Ba₂FePbO₆ [Fm-3m, no. 225] by LDA+U+SOC (remark: not the ground state) → total spin moment 3.99 μB per formula unit
NiRhF₆ [R-3, no. 148] by r²SCAN+rVV10 → total spin moment 3.00 μB/formula unit
Fe₈Al [I4/mmm, no. 139] by r2SCAN → magnetic moment 20.6 μB/formula unit
triclinic CuV₂O₆ by LDA → magnetic moment 0.58 μB per formula unit
Dy₇AlS₅ [Cmcm, no. 63] by r2SCAN (remark: 4f moments left out) → net magnetic moment 0.00 μB/formula unit
AcHCl₂ [P6₃/mmc, no. 194] by optB86b-vdW → magnetic moment per formula unit 0.00 μB
Rb₂LiTiCl₆ [P-3m1, no. 164] by PBEsol (remark: another spin order may be lower) → total magnetic moment 1.0 μB/formula unit
Pb₂TeO₅ [C2/c, no. 15] by r²SCAN+rVV10 → total spin moment 0.00 μB/formula unit
Na₂CdO₂ [Pna2₁, no. 33] by HSE06 → total spin moment per formula unit 0.00 μB
CrTe₂F [R-3m, no. 166] by r2SCAN → magnetic moment 2.98 μB per formula unit
Mo2ReAlSi3B2 [Amm2] by r2SCAN → net magnetic moment 0.00 μB per formula unit
Cu₄Rh₅O₁₀ [C2/m, no. 12] by r2SCAN → magnetic moment 0.92 μB per formula unit
CoPt₆In [P4/mmm, no. 123] by PBEsol+SOC (remark: not the ground state) → total magnetic moment 2.99 μB/formula unit
L10 NiFe by TPSS → total magnetic moment per formula unit 3.28 μB
Zr2CN [Fd-3m] by PBEsol → total spin moment 0.00 μB per formula unit
CrMn₂Pt [Fm-3m, no. 225] by r2SCAN (remark: doubtful: the run may have ended in a false, metastable or unconverged electronic or spin state; another spin order may be lower) → net magnetic moment 12.15 μB/formula unit
GeAs₂Te₄ [R-3m, no. 166] by r²SCAN+rVV10 → net moment per formula unit 0.00 μB
MgIrRuFeC [Pmmm, no. 47] by LDA (remark: not the ground state) → total magnetic moment per formula unit 1.11 μB
FeScAl(PO₄)₃ [R3c, no. 161] by r²SCAN+U → total spin moment 0.00 μB/formula unit
NbCoGa2 [P4/mmm] by PBEsol → magnetic moment 0.34 μB/formula unit
Rh₄Co [R-3m, no. 166] by BEEF-vdW → magnetic moment per formula unit 1.98 μB
KBeP [P-6m2, no. 187] by LAK → total magnetic moment per formula unit 0.00 μB
SrRu₂C₂ [Fddd, no. 70] by r2SCAN → net moment 0.00 μB/formula unit
LaMnTiPb₂ [I-4m2, no. 119] by LDA (remark: not the ground state; doubtful) → net moment per formula unit 1.96 μB